The (001) surface of NaErCl4 (P2/c) was studied in r2SCAN+rVV10, where its ΔE_ads(CO) with the XC functional of this run equals -0.68 eV.